Simulation summary

## CeSnOSe2 (P4/nmm)
HSE06 results
calculated energy band gap: 0.00 eV

## ZnGa2SiO6 (P-6m2)
PBEsol results
calculated energy band gap: 0.00 eV

## SrPo (Fm-3m)
HSE06+D3 results
calculated energy band gap: 2.08 eV

## BiLaCs2S4 (P2/m)
HSE06 results
calculated energy band gap: 2.57 eV